Computed values

r2SCAN+rVV10 gives CsUSe2 (cesium uranium selenide) (No. 166) a L* value of 44, an a* value of 0.00, a CIE b* of -11 and a metric chroma C*_ab of 11.